[HSE06 hybrid DFT] CaMgLaWO₆ (Cm, no. 8): unit cell volume (Z = 2) = 267.8 Å³
[WC] GaAlP2 (P-4m2): unit cell volume (4 atoms) = 81.36 Å³
[r2SCAN+rVV10] TaIn₂F₈ (C2/m, no. 12): unit cell volume (Z = 2) = 343.0 Å³
[HSE06 hybrid DFT] Ca4HgO5 (I4/m): unit cell volume (Z = 2) = 277.1 Å³
[r2SCAN meta-GGA] Sc₂SSe₂ (C2/m, no. 12): unit cell volume (20 atoms) = 462.8 Å³, volume per atom = 23.14 Å³
[DFT (PBEsol)] Sc₃BN₄ (P-6m2, no. 187): unit cell volume = 96.84 Å³, number of atoms in the cell = 8
[DFT (PBEsol)] NbP (I4₁md, no. 109): unit cell volume = 124.5 Å³, number of atoms in the cell = 8, volume per atom = 15.56 Å³
[rev-vdW-DF2] BaAu₂SnTe₄ (I222, no. 23): unit cell volume = 563.6 Å³, number of formula units Z = 2, volume per atom = 35.22 Å³
[r2SCAN+rVV10] BaCd₂Sb₂ (P-3m1, no. 164): unit cell volume (5 atoms) = 160.6 Å³, volume per atom = 32.12 Å³
[r2SCAN meta-GGA] Na₄GaVN₄ (P2₁/c, no. 14): unit cell volume (Z = 4) = 583.2 Å³, volume per atom = 14.58 Å³
[r2SCAN meta-GGA] Li₄Al₈Nb₃VN₁₆ (P2₁, no. 4): unit cell volume = 713.0 Å³, number of formula units Z = 2
[optB86b-vdW] GaCl3 (P21/c): unit cell volume = 431.8 Å³, number of formula units Z = 4